First-principles data

| Compound | Symmetry | Case | Functional | Remark | Result | measured |
|---|---|---|---|---|---|---|
| potassium azide | R-3m | - | PET-OMat-S (machine-learned potential) | - | elastic constant C44 2.62 GPa; Poisson's ratio (Hill average) 0.369; longitudinal speed of sound in a polycrystal 3.800 km/s; transverse speed of sound in a polycrystal 1.733 km/s; elastic Debye temperature 209.8 K | - |
| AgNbHf | P4/nmm | - | PET-OMat-S (machine-learned potential) | - | elastic constant C44 49.81 GPa; Poisson's ratio (Hill average) 0.333; longitudinal speed of sound in a polycrystal 4.123 km/s; transverse speed of sound in a polycrystal 2.064 km/s; elastic Debye temperature 257.7 K | - |
| Al5Co4Nb | P4/mmm | - | MACE-MPA-0 (machine-learned potential) | - | elastic constant C44 137.4 GPa; Poisson's ratio (Hill average) 0.267; longitudinal speed of sound in a polycrystal 7.269 km/s; transverse speed of sound in a polycrystal 4.097 km/s; elastic Debye temperature 583.8 K | - |
| GaB2P3 | P3m1 | - | PET-MAD-S 1.6 (machine-learned potential) | - | elastic constant C44 90.44 GPa; Poisson's ratio (Hill average) 0.194; Vickers hardness (empirical estimate) 14.67 GPa; longitudinal speed of sound in a polycrystal 8.457 km/s; transverse speed of sound in a polycrystal 5.210 km/s; elastic Debye temperature 705.9 K | - |
| Au4TiMg | P4/mmm | - | PET-OMAD-S (machine-learned potential) | - | elastic constant C44 64.81 GPa; Poisson's ratio (Hill average) 0.392 | - |
| CaCo2SiGa | I4mm | - | MACE-MPA-0 (machine-learned potential) | - | elastic constant C44 48.21 GPa; Poisson's ratio (Hill average) 0.274; longitudinal speed of sound in a polycrystal 5.215 km/s; transverse speed of sound in a polycrystal 2.909 km/s; elastic Debye temperature 383.3 K | - |
| ordered In0.5Ga0.5Se | P3m1 | - | MACE-MPA-0+D3(BJ) (machine-learned potential) | - | elastic constant C44 11.66 GPa; Poisson's ratio (Hill average) 0.253 | - |
| Ga3Co2Mn | P4/mmm | - | HSE06 hybrid DFT | doubtful | elastic constant C44 75.55 GPa; Poisson's ratio (Hill average) 0.264; longitudinal speed of sound in a polycrystal 4.978 km/s; transverse speed of sound in a polycrystal 2.818 km/s; elastic Debye temperature 393.4 K | - |
| In5GaP6 | P-4m2 | - | PET-MAD-S 1.6 (machine-learned potential) | - | elastic constant C44 44.58 GPa; Poisson's ratio (Hill average) 0.286; Vickers hardness (empirical estimate) 5.002 GPa; longitudinal speed of sound in a polycrystal 4.882 km/s; transverse speed of sound in a polycrystal 2.673 km/s; elastic Debye temperature 304.4 K | - |
| AlPtSr2 | R3m | - | MACE-MPA-0 (machine-learned potential) | - | elastic constant C44 7.23 GPa; Poisson's ratio (Hill average) 0.327; longitudinal speed of sound in a polycrystal 2.723 km/s; transverse speed of sound in a polycrystal 1.381 km/s; elastic Debye temperature 142.2 K | - |
| MoCo2Cu | I4/mmm | - | SevenNet-l3i5 (machine-learned potential) | - | elastic constant C44 110.7 GPa; Poisson's ratio (Hill average) 0.354; longitudinal speed of sound in a polycrystal 6.139 km/s; transverse speed of sound in a polycrystal 2.915 km/s; elastic Debye temperature 424.7 K | - |
| SnInAg | F-43m | - | r2SCAN meta-GGA | - | elastic constant C44 14.90 GPa; Poisson's ratio (Hill average) 0.400; longitudinal speed of sound in a polycrystal 3.231 km/s; transverse speed of sound in a polycrystal 1.320 km/s; elastic Debye temperature 152.8 K | - |
| Ir4Ta4NaBa3 | I4mm | - | PET-MAD-S 1.6 (machine-learned potential) | - | elastic constant C44 17.78 GPa; Poisson's ratio (Hill average) 0.270; longitudinal speed of sound in a polycrystal 2.967 km/s; transverse speed of sound in a polycrystal 1.666 km/s; elastic Debye temperature 183.6 K | - |
| ordered PbSe0.2Te0.8 | R-3m | - | SevenNet-0 (machine-learned potential) | - | elastic constant C44 32.86 GPa; Poisson's ratio (Hill average) 0.272; longitudinal speed of sound in a polycrystal 2.901 km/s; transverse speed of sound in a polycrystal 1.623 km/s; elastic Debye temperature 165.5 K | - |
| MnSrF6 | P312 | - | MACE-MPA-0 (machine-learned potential) | - | elastic constant C44 23.69 GPa; Poisson's ratio (Hill average) 0.343; longitudinal speed of sound in a polycrystal 3.935 km/s; transverse speed of sound in a polycrystal 1.924 km/s; elastic Debye temperature 254.9 K | - |
| ZnHgMg2Se4 | R3m | - | PET-MAD-S 1.6 (machine-learned potential) | - | elastic constant C44 15.80 GPa; Poisson's ratio (Hill average) 0.341; longitudinal speed of sound in a polycrystal 3.819 km/s; transverse speed of sound in a polycrystal 1.875 km/s; elastic Debye temperature 210.9 K | - |
| Bi2Be2LiK | P-3m1 | - | DFT (PBEsol) | - | elastic constant C44 2.01 GPa | - |
| TaNbVW | F-43m | - | DFT (PBEsol) | - | elastic constant C44 50.59 GPa; Drude plasma energy (mean over directions) 7.993 eV; resistivity times mean free path, ρλ (mean over directions) 4.764 10⁻¹⁶ Ω m²; Poisson's ratio (Hill average) 0.374; longitudinal speed of sound in a polycrystal 4.786 km/s; transverse speed of sound in a polycrystal 2.144 km/s | - |
| Ag3Ge | Pm-3m | - | r2SCAN meta-GGA | - | elastic constant C44 30.40 GPa; Poisson's ratio (Hill average) 0.388; longitudinal speed of sound in a polycrystal 3.686 km/s; transverse speed of sound in a polycrystal 1.575 km/s; elastic Debye temperature 204.7 K | - |
| TiCo4Al3 | P4/mmm | - | PET-OMat-S (machine-learned potential) | - | elastic constant C44 119.4 GPa; Poisson's ratio (Hill average) 0.306; longitudinal speed of sound in a polycrystal 6.633 km/s; transverse speed of sound in a polycrystal 3.505 km/s; elastic Debye temperature 509.5 K | - |
| Mg2NaKAs2 | P4mm | - | PET-OMat-S (machine-learned potential) | - | elastic constant C44 9.03 GPa; Poisson's ratio (Hill average) 0.271; longitudinal speed of sound in a polycrystal 4.079 km/s; transverse speed of sound in a polycrystal 2.285 km/s; elastic Debye temperature 256.7 K | - |
| Zn3Ru2Y | P6/mmm | - | PET-OMat-S (machine-learned potential) | - | elastic constant C44 57.83 GPa; Poisson's ratio (Hill average) 0.348; longitudinal speed of sound in a polycrystal 4.674 km/s; transverse speed of sound in a polycrystal 2.254 km/s; elastic Debye temperature 294.1 K | - |
| cadmium oxide | Fm-3m | same cell size and shape as CaO | optPBE-vdW | - | elastic constant C44 46.57 GPa; Poisson's ratio (Hill average) 0.330; longitudinal speed of sound in a polycrystal 4.685 km/s; transverse speed of sound in a polycrystal 2.359 km/s; elastic Debye temperature 325.6 K | unstrained CdO (cubic, Fm-3m): Debye temperature 415 K |
| GaAgLa2 | Fm-3m | - | SG4 | - | elastic constant C44 28.30 GPa; Poisson's ratio (Hill average) 0.366; longitudinal speed of sound in a polycrystal 3.291 km/s; transverse speed of sound in a polycrystal 1.514 km/s; elastic Debye temperature 171.0 K | - |